Computed values

With DFT-r2SCAN, we obtain for AcIO4 (#14) an Ac 6d orbital occupancy per atom of 1.0, a band center ε_6d − E_VBM of occupied Ac states of -3.18 eV, an Ac 5f orbital occupancy per atom of 0.4, a band center ε_5f − E_VBM of occupied Ac states of -2.78 eV, an I 5p orbital occupancy per atom of 2.2 and a band center ε_5p − E_VBM of occupied I states of -5.67 eV.

With r2SCAN+rVV10, we obtain for NaSr2AcS4 (#10) an Ac 6d orbital occupancy per atom of 1.8, an Ac 5f orbital occupancy per atom of 0.5, a band center ε_5f − E_VBM of occupied Ac states of -2.15 eV, a S 3p orbital occupancy per atom of 5.1 and a band center ε_3p − E_VBM of occupied S states of -1.23 eV.